DFT results

compound, space group, functional, result, observed
V2AlC, "R3m, No. 160", DFT (r2SCAN), hull distance 16 meV/atom; atomisation energy per atom 5.71 eV atom⁻¹; N(E_F) 0.59 per eV per atom; unenhanced Sommerfeld coefficient γ 5.56 mJ/(mol K²); theoretical density 4.94 g/cm3, "V2AlC (211 MAX phase, P63/mmc): density 4.82 g/cm³ (theoretical density from lattice parameters); V2AlC (MAX phase, P63/mmc): Sommerfeld coefficient 9.08 mJ/(mol K²) (low-temperature heat capacity)"
Ru7Ag, "Fmm2, No. 42", PBEsol+DMFT, Sommerfeld parameter γ 26.008 mJ/(mol K²), -
ScCr2B6, "P6/mmm, No. 191", DFT (r2SCAN), hull distance 52 meV/atom; atomisation energy per atom 5.91 eV atom⁻¹; N(E_F) 0.20 per eV per atom; unenhanced Sommerfeld coefficient γ 4.23 mJ/(mol K²); theoretical density 4.68 g/cm3, -
MnNiAs, P-62m, DFT (r2SCAN), isochoric molar heat capacity at 50 K 19.8 J/(mol K); isochoric molar heat capacity at 100 K 47.4 J/(mol K); isochoric molar heat capacity at 200 K 65.7 J/(mol K); isochoric molar heat capacity at 298 K 70.5 J/(mol K); isochoric molar heat capacity at 600 K 73.8 J/(mol K); isochoric molar heat capacity at 1000 K 74.4 J/(mol K), -